Calculated properties

SnAsTe$_{3}$ (P2$_{1}$/m) by r2SCAN+rVV10 -> N(E$_{F}$) with SOC 0.39 per eV per atom
Y$_{6}$NiPt (Pmc2$_{1}$) by r2SCAN -> N(E$_{F}$) with SOC 0.89 per eV per atom, cohesion energy calculated with SO coupling 4.75 eV atom⁻¹
BaPt6B2 (P6/mmm) by r2SCAN -> N(E$_{F}$) with SOC 0.28 per eV per atom
CrAu$_{14}$Sn (Amm2) by r2SCAN -> N(E$_{F}$) with SOC 0.35 per eV per atom
CaMg4Au2 (P42/mnm) by r2SCAN -> N(E$_{F}$) with SOC 0.39 per eV per atom
Cs$_{3}$In$_{2}$I$_{7}$ (I4/mmm) by r2SCAN+rVV10 -> N(E$_{F}$) with SOC 0.16 per eV per atom
LaPt$_{3}$Al$_{6}$ (P2$_{1}$/m) by r2SCAN -> N(E$_{F}$) with SOC 0.36 per eV per atom, cohesion energy calculated with SO coupling 5.05 eV atom⁻¹
barium yttrium tin oxide Ba₂YSnO₆ (Fm3̄m) by r2SCAN -> N(E$_{F}$) with SOC 0.52 per eV per atom
La$_{2}$RhPt$_{3}$Al$_{4}$ (P$\bar{4}$m2) by r2SCAN -> N(E$_{F}$) with SOC 0.58 per eV per atom, cohesion energy calculated with SO coupling 5.43 eV atom⁻¹
Nb2V3W6 (C2/m) by r2SCAN -> N(E$_{F}$) with SOC 0.61 per eV per atom, cohesion energy calculated with SO coupling 6.60 eV atom⁻¹
In$_{4}$Bi (P$\bar{3}$m1) by r2SCAN+rVV10 -> N(E$_{F}$) with SOC 0.47 per eV per atom
CuSbTeO$_{6}$ (P$\bar{3}$1c) by r2SCAN+U -> N(E$_{F}$) with SOC 0.04 per eV per atom
Sc$_{8}$Pd$_{2}$Pt (C2/m) by r2SCAN -> N(E$_{F}$) with SOC 0.70 per eV per atom
PuPt$_{3}$ (Pm$\bar{3}$m) by r2SCAN -> N(E$_{F}$) with SOC 0.95 per eV per atom
YZrIr$_{4}$ (F$\bar{4}$3m) by r2SCAN -> N(E$_{F}$) with SOC 0.67 per eV per atom, cohesion energy calculated with SO coupling 6.67 eV atom⁻¹
MgAu$_{7}$ (I4/mmm) by r2SCAN -> N(E$_{F}$) with SOC 0.27 per eV per atom